DFT results

InAl₅As₄P₂ [P3m1, #156]
functional: GGA-PBEsol
softest optical mode frequency at q = 0 (negative if unstable): 38.98 cm⁻¹

Ta₃WB₄ [Amm2, #38]
functional: r²SCAN
imaginary part of the relative permittivity at 633 nm: 22

Pt₂InF₈ [C2/m, #12]
functional: r2SCAN+rVV10
softest optical mode frequency at q = 0 (negative if unstable): -61.57 cm⁻¹

C24H18Cl4Mn2N12 [P-1]
functional: r2SCAN+rVV10
E above hull: 230 meV atom⁻¹
energy of cohesion: 5.07 eV atom⁻¹
ρ: 1.76 g cm⁻³